Simulation summary

## MgCaSb$_{2}$ (Pnma)
r²SCAN+rVV10 results
R at λ = 450 nm: 42 %
R at λ = 550 nm: 35 %
R at λ = 633 nm: 39 %
R at λ = 650 nm: 41 %

## Ru$_{2}$Mg$_{2}$As (P4/mbm)
r2SCAN results
R at λ = 450 nm: 43 %
R at λ = 550 nm: 48 %
R at λ = 633 nm: 54 %
R at λ = 650 nm: 55 %

## CdBe$_{2}$Zr$_{2}$ (Cmmm)
r2SCAN results
R at λ = 450 nm: 52 %
R at λ = 550 nm: 52 %
R at λ = 633 nm: 52 %
R at λ = 650 nm: 52 %

## Cu$_{2}$Ti$_{3}$Zr (P4mm)
r2SCAN results
R at λ = 450 nm: 59 %
R at λ = 550 nm: 64 %
R at λ = 633 nm: 61 %
R at λ = 650 nm: 60 %

## Pd$_{8}$BaP$_{4}$ (I4/m)
r2SCAN results
R at λ = 450 nm: 41 %
R at λ = 550 nm: 57 %
R at λ = 633 nm: 60 %
R at λ = 650 nm: 61 %

## Nb$_{3}$GeC (Cmcm)
r2SCAN results
R at λ = 450 nm: 50 %
R at λ = 550 nm: 54 %
R at λ = 633 nm: 56 %
R at λ = 650 nm: 57 %

## AlCu$_{3}$Pt$_{12}$ (P4/mmm)
r2SCAN results
R at λ = 450 nm: 64 %
R at λ = 550 nm: 70 %
R at λ = 633 nm: 73 %
R at λ = 650 nm: 73 %

## AlNi$_{4}$Mn$_{3}$ (I4/mmm)
r2SCAN results
R at λ = 450 nm: 41 %
R at λ = 550 nm: 45 %
R at λ = 633 nm: 49 %
R at λ = 650 nm: 51 %

## MnVB$_{4}$ (P6/mmm)
r2SCAN results
R at λ = 450 nm: 51 %
R at λ = 550 nm: 50 %
R at λ = 633 nm: 53 %
R at λ = 650 nm: 54 %

## InPd$_{3}$Mg$_{2}$ (P$\bar{3}$m1)
r2SCAN results
R at λ = 450 nm: 40 %
R at λ = 550 nm: 58 %
R at λ = 633 nm: 72 %
R at λ = 650 nm: 75 %

## SrCoZn3 (Pm-3m)
r2SCAN results
R at λ = 450 nm: 39 %
R at λ = 550 nm: 49 %
R at λ = 633 nm: 55 %
R at λ = 650 nm: 54 %

## ZnAu$_{3}$Mg$_{4}$Sr$_{2}$ (P$\bar{4}$m2)
r2SCAN results
R at λ = 450 nm: 77 %
R at λ = 550 nm: 77 %
R at λ = 633 nm: 76 %
R at λ = 650 nm: 74 %

## AlCoNb (P$\bar{6}$2m)
r2SCAN results
R at λ = 450 nm: 59 %
R at λ = 550 nm: 57 %
R at λ = 633 nm: 58 %
R at λ = 650 nm: 59 %

## Ca3LaRh2 (C2/m)
r2SCAN results
R at λ = 450 nm: 48 %
R at λ = 550 nm: 48 %
R at λ = 633 nm: 53 %
R at λ = 650 nm: 53 %

## Ir5Zn (P4/mmm)
r2SCAN results
R at λ = 450 nm: 69 %
R at λ = 550 nm: 71 %
R at λ = 633 nm: 68 %
R at λ = 650 nm: 69 %

## Ag$_{8}$Ca$_{19}$N$_{7}$ (Fm$\bar{3}$m)
r2SCAN results
R at λ = 450 nm: 32 %
R at λ = 550 nm: 44 %
R at λ = 633 nm: 54 %
R at λ = 650 nm: 52 %

## Ru$_{5}$Sc$_{2}$SiB$_{2}$ (P4/mbm)
r2SCAN results
R at λ = 450 nm: 42 %
R at λ = 550 nm: 39 %
R at λ = 633 nm: 44 %
R at λ = 650 nm: 43 %

## ZrNi3Ga2 (P63/mmc)
r2SCAN results
R at λ = 450 nm: 47 %
R at λ = 550 nm: 48 %
R at λ = 633 nm: 51 %
R at λ = 650 nm: 51 %

## Ga$_{2}$Au$_{3}$Rb (Pnma)
r2SCAN results
R at λ = 450 nm: 55 %
R at λ = 550 nm: 57 %
R at λ = 633 nm: 58 %
R at λ = 650 nm: 58 %

## ZnCu$_{6}$NiSr$_{2}$ (C2/m)
r2SCAN results
R at λ = 450 nm: 60 %
R at λ = 550 nm: 60 %
R at λ = 633 nm: 60 %
R at λ = 650 nm: 60 %

## Zn$_{4}$Au$_{3}$CuCa$_{2}$ (P$\bar{4}$m2)
r2SCAN results
R at λ = 450 nm: 70 %
R at λ = 550 nm: 74 %
R at λ = 633 nm: 79 %
R at λ = 650 nm: 80 %

## BiNbTi$_{2}$ (P4/mmm)
r2SCAN results
R at λ = 450 nm: 52 %
R at λ = 550 nm: 55 %
R at λ = 633 nm: 53 %
R at λ = 650 nm: 54 %

## Y3IrSn (Cmcm)
r2SCAN results
R at λ = 450 nm: 43 %
R at λ = 550 nm: 50 %
R at λ = 633 nm: 51 %
R at λ = 650 nm: 51 %

## SnV$_{3}$Ta$_{2}$ (P6$_{3}$/mmc)
r2SCAN results
R at λ = 450 nm: 53 %
R at λ = 550 nm: 55 %
R at λ = 633 nm: 60 %
R at λ = 650 nm: 60 %